{"formula": "MgHg3Te4", "sg": "Pmn21", "case": "(110) surface, ending in HgTe over HgTe, HgTe and MgTe, from the bulk band edges", "xc": "r2SCAN+rVV10", "surface IP [eV]": 5.3}
{"formula": "SnCaF6", "sg": "Fm-3m, no. 225", "case": "(110) facet, terminated by 2 F, with CaSnF2 beneath, from the bulk band edges", "xc": "r2SCAN", "surface IP [eV]": 10.4}